First-principles data

With DFT-PBEsol, we obtain for Sn6CuCo3 in P3m1 a unit-cell volume (10 atoms) of 185.0 Å³ and a volume per atom of 18.50 Å³. Calculations on RuNiCaGe2 in I-4m2 with DFT-PBEsol yield a unit-cell volume (10 atoms) of 168.0 Å³ and a volume per atom of 16.80 Å³. Calculations on CdZn3S4 in P3m1 with DFT-PBE yield a unit-cell volume (8 atoms) of 172.9 Å³. With MACE-MPA-0 (machine-learned potential), we obtain for NbHf3O8 in Pmm2 a unit-cell volume of 134.3 Å³, a number of formula units Z of 1 and a volume per atom of 11.19 Å³. With DFT-PBEsol, we obtain for Bi3CsSe5 in Pnma a unit-cell volume of 1156 Å³ and a number of formula units Z of 4. With LAK, we obtain for MoGe in P213 a unit-cell volume of 126.7 Å³ and a number of atoms in the cell of 8. Calculations on PtNi2Zr5 in I4/mcm with DFT-r2SCAN yield a unit-cell volume (32 atoms) of 600.0 Å³. Calculations on Nb8C7 in Fm-3m with DFT-r2SCAN yield a unit-cell volume (60 atoms) of 712.2 Å³.